DFT results

PET-MAD corrected by r²SCAN+U, by classical dynamics predicts that monoclinic LaBiO3 (space group C2/m, monoclinic) (element: O, temperature: 1200, vacancies: 2) has a log10 of the O tracer diffusion coefficient (or its upper bound) at 1200 K with 2% O vacancies, from MD with a DFT-corrected potential of -5.33 cm²/s, a log₁₀ σ_O (ionic, 1200 K, 2% of O sites vacant, value or upper limit) of -0.04 log₁₀ of S/cm and an Arrhenius activation energy of oxygen diffusivity with 2% of oxygen sites unoccupied from MD simulations using a DFT-corrected machine-learning potential of 0.51 eV.